| crystal | functional | remark | result |
|---|---|---|---|
| junction between β-AlGaO3 and β-Al0.75In0.5Ga0.75O3 (substrate: β-Ga2O3(001)) | a dielectric-dependent hybrid + spin-orbit coupling | - | electron barrier from the first layer into the second -0.813 eV; calculated first layer's gap 6.04 eV; calculated second layer's gap 4.99 eV |
| junction between SrTiO3 and CaZr0.75Hf0.25O3 (substrate: SrTiO3(001)) | a dielectric-dependent hybrid + spin-orbit coupling | this method failed a lab check: barrier for electrons | electron barrier from the first layer into the second 2.211 eV |
| junction between In0.1875Al0.3125Ga0.5As0.3125Sb0.6875 and In0.0625Al0.6875Ga0.25As0.0625Sb0.9375 (substrate: GaSb(001)) | HSE06 + spin-orbit coupling | - | electron barrier from the first layer into the second 0.503 eV; hole barrier from the first layer into the second 0.0505 eV; calculated first layer's gap 0.798 eV; calculated second layer's gap 1.35 eV |
| junction between Al0.75Ga0.25Sb and GaAs0.25Sb0.75 (substrate: InAs0.625P0.375(001)) | HSE06 + spin-orbit coupling | - | electron barrier from the first layer into the second -0.504 eV; hole barrier from the first layer into the second -0.148 eV; calculated first layer's gap 1.191 eV; calculated second layer's gap 0.539 eV |
| CdSe/Zn0.875Mg0.125Te on CdSe(001) | HSE06 + spin-orbit coupling | - | electron barrier from the first layer into the second 1.346 eV; hole barrier from the first layer into the second -0.716 eV; calculated first layer's gap 1.387 eV; calculated second layer's gap 2.017 eV |
| ZnS0.3125Se0.5Te0.1875/ZnS0.25Se0.75 on GaAs(001) | HSE06 + spin-orbit coupling | - | electron barrier from the first layer into the second 0.002 eV; hole barrier from the first layer into the second 0.306 eV; calculated first layer's gap 2.115 eV; calculated second layer's gap 2.423 eV |
| β-Al1.25In0.25Ga0.5O3/β-Ga2O3 on β-Ga2O3(001) | a dielectric-dependent hybrid + spin-orbit coupling | - | electron barrier from the first layer into the second -0.651 eV; calculated first layer's gap 5.923 eV; calculated second layer's gap 5.041 eV |
| Si0.125Ge0.875/AlAs on Ge(110) | HSE06 + spin-orbit coupling | this method failed a lab check: barrier for electrons | electron barrier from the first layer into the second 0.018 eV |
| junction between Zn0.25Cd0.75Se0.3125Te0.6875 and Cd0.75Mg0.25Te (substrate: CdTe(001)) | HSE06 + spin-orbit coupling | - | electron barrier from the first layer into the second 0.422 eV; hole barrier from the first layer into the second 0.155 eV; calculated first layer's gap 1.07 eV; calculated second layer's gap 1.64 eV |
| junction between Ge0.96875Sn0.03125 and Si0.59375Ge0.40625 (substrate: Si0.1875Ge0.8125(001)) | HSE06 + spin-orbit coupling | - | electron barrier from the first layer into the second -0.366 eV; hole barrier from the first layer into the second 0.499 eV; calculated first layer's gap 0.598 eV; calculated second layer's gap 0.731 eV |
| AlP/AlAs0.5P0.5 on AlAs0.5P0.5(110) | HSE06 + spin-orbit coupling | - | electron barrier from the first layer into the second 0.134 eV; hole barrier from the first layer into the second -0.213 eV; calculated first layer's gap 2.14 eV; calculated second layer's gap 2.06 eV |
| β-Al0.25In0.5Ga1.25O3/β-AlIn0.25Ga0.75O3 on β-Al0.25In0.25Ga1.5O3(−201) | a dielectric-dependent hybrid + spin-orbit coupling | - | electron barrier from the first layer into the second 0.613 eV; calculated first layer's gap 4.65 eV; calculated second layer's gap 5.64 eV |
| β-Al1.25In0.25Ga0.5O3/β-Al0.5In0.25Ga1.25O3 on β-Al0.75Ga1.25O3(001) | a dielectric-dependent hybrid + spin-orbit coupling | - | electron barrier from the first layer into the second -0.514 eV; calculated first layer's gap 6.040 eV; calculated second layer's gap 5.264 eV |
| In0.5Ga0.5As0.875P0.125/InP on InP(001) | HSE06 + spin-orbit coupling | - | electron barrier from the first layer into the second 0.225 eV; hole barrier from the first layer into the second 0.412 eV; calculated first layer's gap 0.747 eV; calculated second layer's gap 1.384 eV |
| junction between InP and In0.75Ga0.25As0.6875P0.3125 (substrate: InP(001)) | HSE06 + spin-orbit coupling | - | electron barrier from the first layer into the second -0.276 eV; hole barrier from the first layer into the second -0.352 eV; calculated first layer's gap 1.384 eV; calculated second layer's gap 0.756 eV |
| junction between Zn0.1875Mg0.8125S0.75Te0.25 and Hg0.0625Mg0.9375S (substrate: GaAs(001)) | HSE06 + spin-orbit coupling | - | electron barrier from the first layer into the second -0.307 eV; hole barrier from the first layer into the second 1.318 eV; calculated first layer's gap 2.798 eV; calculated second layer's gap 3.809 eV |
| junction between Hg0.3125Cd0.6875S and CdS0.9375Te0.0625 (substrate: Hg0.3125Cd0.6875S(001)) | HSE06 + spin-orbit coupling | - | electron barrier from the first layer into the second 0.393 eV; hole barrier from the first layer into the second -0.086 eV; calculated first layer's gap 1.480 eV; calculated second layer's gap 1.787 eV |
| β-Ga2O3/β-Al0.25In0.25Ga1.5O3 on β-Al0.5Ga1.5O3(−201) | a dielectric-dependent hybrid + spin-orbit coupling | - | electron barrier from the first layer into the second 0.070 eV; calculated first layer's gap 5.163 eV; calculated second layer's gap 5.115 eV |
| junction between In0.75Al0.25As0.875Sb0.125 and AlAs0.1875Sb0.8125 (substrate: GaSb(001)) | HSE06 + spin-orbit coupling | - | electron barrier from the first layer into the second 0.985 eV; hole barrier from the first layer into the second -0.0618 eV; calculated first layer's gap 0.517 eV; calculated second layer's gap 1.44 eV |
| junction between Si0.75Ge0.25 and Si0.59375Ge0.28125Sn0.125 (substrate: Si0.75Ge0.25(001)) | HSE06 + spin-orbit coupling | - | electron barrier from the first layer into the second 0.022 eV; hole barrier from the first layer into the second -0.447 eV; calculated first layer's gap 1.020 eV; calculated second layer's gap 0.594 eV |
| junction between Ge and Si0.9375Ge0.0625 (substrate: Si0.3125Ge0.6875(001)) | HSE06 + spin-orbit coupling | - | electron barrier from the first layer into the second -0.674 eV; hole barrier from the first layer into the second 0.653 eV; calculated first layer's gap 0.699 eV; calculated second layer's gap 0.679 eV |
| junction between Hg0.4375Zn0.1875Mg0.375S and Hg0.125Zn0.875Se (substrate: ZnS0.5Te0.5(001)) | HSE06 + spin-orbit coupling | - | electron barrier from the first layer into the second 0.422 eV; hole barrier from the first layer into the second -0.635 eV; calculated first layer's gap 2.050 eV; calculated second layer's gap 1.837 eV |
| junction between In0.1875Ga0.8125As and In0.1875Al0.1875Ga0.625As (substrate: In0.1875Ga0.8125As(001)) | HSE06 + spin-orbit coupling | - | electron barrier from the first layer into the second 0.208 eV; hole barrier from the first layer into the second 0.0970 eV; calculated first layer's gap 0.981 eV; calculated second layer's gap 1.29 eV |
| BiScO3/Ba0.5Pb0.5HfO3 on BiScO3(001) | a dielectric-dependent hybrid + spin-orbit coupling | this method failed a lab check: barrier for electrons | electron barrier from the first layer into the second 0.091 eV |